First-principles data

1. Cd(HF)(AsF6)2 (P21/c): DFT (r2SCAN) unit cell volume 901.0 Å³, number of formula units Z 4
2. Pt6PbAl (P4/mmm): DFT (PBEsol) unit cell volume (Z = 1) 125.6 Å³